{"compound": "α-KrF2", "space_group": "I4/mmm", "method": "HSE06+D3", "unit cell volume [Å³]": 120.0, "number of formula units Z": 2}